| compound | symmetry | theory | result |
|---|---|---|---|
| Zr3Ta2Al3B | P63/mcm, hexagonal | r2SCAN | unit cell volume (18 atoms) 314.8 Å³ |
| Ni6Ag3Zn2In13 | P3m1, trigonal | r2SCAN | unit cell volume (Z = 1) 458.2 Å³ |